Calculated properties

Sc3Si5 (Fdd2) / r²SCAN / imaginary part of the dielectric constant due to interband transitions at 0.5 eV 46 / imaginary part of the dielectric constant due to interband transitions at 0.75 eV 39 / imaginary part of the dielectric constant due to interband transitions at 1 eV 33 / imaginary part of the dielectric constant due to interband transitions at 1.25 eV 34 / imaginary part of the dielectric constant due to interband transitions at 1.5 eV 28 / imaginary part of the dielectric constant due to interband transitions at 2 eV 23
Zn8RuMg3 (#156) / r²SCAN / DOS at E_F 0.18 per eV per atom